Computed values

Bi$_{2}$O$_{6}$PdZr (C2), Mn atom occupying a Zr lattice site (MnZr), at the defect's most favorable μ limit | r²SCAN with HSE06 band edges (remark: further charges may be stable; Its formation energy is below zero at every Fermi level, so either the crystal takes up this defect in bulk, or a competing phase that would limit it isn't listed) | energy of defect formation with the Fermi level at the gap centre: -0.39 eV